Simulation summary

Within r2SCAN meta-GGA, Sr3Mg2Pd4 (C2/m) is found to have a bulk resistivity times mean free path along the axis where the product is largest of 27.2 ×10⁻¹⁶ Ω m².